Simulation summary

orthorhombic Ag2SeO4 (Fddd), 1s core orbital of oxygen; HSE06; binding energy with respect to the top of the valence band 528.65 eV
orthorhombic NaY(SeO3)2 (Pna21); r²SCAN; shear modulus G 23 GPa; Young's modulus 59 GPa
orthorhombic NaP (P212121); r2SCAN with HSE06 band edges; p-type doping limit above the VBM -0.45 eV; n-type Fermi-level limit below the conduction band edge 0.19 eV
orthorhombic InAl5SbAs5 (Pmm2); PBEsol; hole effective mass mh* harmonically averaged over directions 0.360 m0
trigonal KInGa2Cl8 (P-3m1); r2SCAN+rVV10; E above hull 58 meV per atom; atomization energy per atom 3.17 eV atom⁻¹; mass per unit volume 2.27 g/cc
hexagonal Ti3Fe2Sn3 (P-62m); r²SCAN; occupation n_3d per Ti atom 3.0; DOS-weighted average of E − EF over occupied Ti 3d states -1.73 eV; occupation n_3d per Fe atom 6.9; DOS-weighted average of E − EF over occupied Fe 3d states -1.96 eV; occupation n_5s per Sn atom 1.4; DOS-weighted average of E − EF over occupied Sn 5s states -8.13 eV
tetragonal CsAg2AsO4 (I-42m); r²SCAN; theoretical minimum vertical gap between the valence and conduction bands 1.84 eV
CsAlP2Se7 (C2); r2SCAN+rVV10 shifted to the HSE06 gap; refractive index along c* at a wavelength of 589 nm 2.44; n (E ∥ b, λ = 589 nm) 2.69; real part of the refractive index for E ∥ a at 589 nm 2.82